Calculated properties

| crystal | symmetry | method | bare intraband plasma frequency ħω_p [eV] | lowest of the three principal unscreened plasma energies [eV] | energy of the lowest-lying plasmon [eV] | plasmonic quality factor −ε_1/ε_2 at 633 nm | solar absorptivity of the opaque material [%] | luminous transmittance T_lum for a 10 nm thin film [%] |
|---|---|---|---|---|---|---|---|---|
| TaNb12Al3 | Pmmm | r2SCAN | 3.00 | 2.92 | 19.99 | 0.21 | 34 | 17 |